Simulation summary

According to r2SCAN+rVV10, C5H11O6P (P-1) has an energy above hull (E_hull) of 203 meV per atom, a cohesive energy of 4.40 eV atom⁻¹ and a density of 1.65 g/cm^3.
According to DFT (r2SCAN), LuBiV2O8 (I-4m2) has an energy above hull (E_hull) of 12 meV per atom, a cohesive energy of 5.89 eV atom⁻¹, a density of 6.28 g/cm^3 and a formation energy with SOC of -2.621 eV atom⁻¹.
At the DFT (r2SCAN) level, La6Al2GeS14 (P3) shows an energy above hull (E_hull) of 1 meV per atom, a cohesive energy of 5.32 eV atom⁻¹ and a density of 4.30 g/cm^3.
According to r2SCAN+rVV10, C6H17BClN (P21) has an energy above hull (E_hull) of 116 meV per atom, a cohesive energy of 4.04 eV atom⁻¹ and a density of 1.23 g/cm^3.
At the r2SCAN+rVV10 level, AgHg3Cl8 (P-1) shows an energy above hull (E_hull) of 18 meV per atom, a cohesive energy of 2.08 eV atom⁻¹, a density of 5.33 g/cm^3 and a formation energy with SOC of -0.753 eV atom⁻¹.
At the DFT (r2SCAN) level, Na2CaHfO4 (P2/m) shows an energy above hull (E_hull) of 38 meV per atom, a cohesive energy of 5.65 eV atom⁻¹, a density of 5.33 g/cm^3 and a formation energy with SOC of -2.901 eV atom⁻¹.
According to r2SCAN+rVV10, KScSnBr6 (P-31c) has an energy above hull (E_hull) of 29 meV per atom, a cohesive energy of 3.52 eV atom⁻¹, a density of 3.66 g/cm^3 and a formation energy with SOC of -1.567 eV atom⁻¹.
According to r2SCAN+rVV10, Tl2SnCl2F4 (C2/m) has an energy above hull (E_hull) of 29 meV per atom, a cohesive energy of 3.66 eV atom⁻¹, a density of 6.12 g/cm^3 and a formation energy with SOC of -2.024 eV atom⁻¹.
According to r2SCAN+U, Ba2CaCuNi2F14 (C2/c) has an energy above hull (E_hull) of 0.0 meV per atom and a density of 4.79 g/cm^3.
According to r2SCAN+U, Ac2CuPdO6 (P21/c) has an energy above hull (E_hull) of 0.0 meV per atom, a density of 9.26 g/cm^3 and a formation energy with SOC of -2.303 eV atom⁻¹.
According to DFT (r2SCAN), NaLi2Cl3 (I4/mmm) has an energy above hull (E_hull) of 26 meV per atom, a cohesive energy of 3.41 eV atom⁻¹ and a density of 2.11 g/cm^3.
According to r2SCAN+rVV10, C10H12N2OS2 (P-1) has an energy above hull (E_hull) of 236 meV per atom, a cohesive energy of 4.65 eV atom⁻¹ and a density of 1.47 g/cm^3.
According to DFT (r2SCAN), LiC4PN4F2 (Pbcm) has an energy above hull (E_hull) of 553 meV per atom, a cohesive energy of 5.04 eV atom⁻¹ and a density of 1.52 g/cm^3.
According to r2SCAN+U+rVV10, Pb2VCl6 (R-3) has an energy above hull (E_hull) of 57 meV per atom, a density of 4.75 g/cm^3 and a formation energy with SOC of -1.341 eV atom⁻¹.
At the r2SCAN+rVV10 level, BiSn2Cl7 (C2/c) shows an energy above hull (E_hull) of 56 meV per atom, a cohesive energy of 3.03 eV atom⁻¹, a density of 4.13 g/cm^3 and a formation energy with SOC of -1.121 eV atom⁻¹.
According to r2SCAN+rVV10, C4H11Br2N (Pnma) has an energy above hull (E_hull) of 135 meV per atom, a cohesive energy of 3.77 eV atom⁻¹ and a density of 2.05 g/cm^3.
At the DFT (r2SCAN) level, LiGdS2 (I41/amd) shows an energy above hull (E_hull) of 0.0 meV per atom, a cohesive energy of 4.95 eV atom⁻¹ and a density of 4.47 g/cm^3.
At the r2SCAN+rVV10 level, Ba2NiCu (R3m) shows an energy above hull (E_hull) of 36 meV per atom, a cohesive energy of 3.35 eV atom⁻¹ and a density of 4.93 g/cm^3.
According to DFT (r2SCAN), NaF2 (Immm) has an energy above hull (E_hull) of 6 meV per atom, a cohesive energy of 2.92 eV atom⁻¹ and a density of 2.68 g/cm^3.
At the r2SCAN+U level, Li2CrCl4 (C2/m) shows an energy above hull (E_hull) of 7 meV per atom and a density of 2.49 g/cm^3.
At the r2SCAN+rVV10 level, C26H34N4O10 (P-1) shows an energy above hull (E_hull) of 130 meV per atom, a cohesive energy of 4.82 eV atom⁻¹ and a density of 1.45 g/cm^3.
At the r2SCAN+rVV10 level, Rb2FeCrSe4 (Fddd) shows an energy above hull (E_hull) of 44 meV per atom, a cohesive energy of 3.62 eV atom⁻¹ and a density of 4.21 g/cm^3.
At the r2SCAN+rVV10 level, C8H16N2O8S2 (P-1) shows an energy above hull (E_hull) of 130 meV per atom, a cohesive energy of 4.43 eV atom⁻¹ and a density of 1.74 g/cm^3.
According to r2SCAN+U, Na2GaVF8 (Cmmm) has an energy above hull (E_hull) of 25 meV per atom and a density of 3.50 g/cm^3.